{"compound": "monoclinic PdSe6Ta2", "space_group": "C2/m", "method": "rev-vdW-DF2", "unit-cell volume (Z = 2) [Å³]": 392.2}
{"compound": "orthorhombic Ag2BaSnZn", "space_group": "Imm2", "method": "r2SCAN", "unit-cell volume [Å³]": 248.8, "number of formula units Z": 2}
{"compound": "hexagonal ClLi4N", "space_group": "P-6m2", "method": "rev-vdW-DF2", "unit-cell volume (Z = 1) [Å³]": 75.73}
{"compound": "CaRu2BPb2", "space_group": "P4/mmm", "method": "PBEsol", "unit-cell volume (6 atoms) [Å³]": 115.6}
{"compound": "Y4Zn4AlPb", "space_group": "P4/m", "method": "PET-OMat-S (machine-learned potential)", "unit-cell volume [Å³]": 226.6, "number of formula units Z": 1}
{"compound": "Li12EuZn", "space_group": "Fm-3c", "method": "PBE+U", "unit-cell volume (Z = 8) [Å³]": 2463}
{"compound": "L11 PdPt", "method": "PBEsol", "unit-cell volume (hexagonal axes, 6 atoms) [Å³]": 88.46}
{"compound": "Li2PbZrSe4", "space_group": "Pmm2", "method": "PBE", "unit-cell volume [Å³]": 196.2, "number of formula units Z": 1, "volume per atom [Å³]": 24.53}